Computed values

DFT (r2SCAN) predicts that MgIr2Si2 [I4/mmm] has an imaginary part of the interband dielectric function at 3 eV of 12 and an imaginary part of the interband dielectric function at 5 eV of 5.8.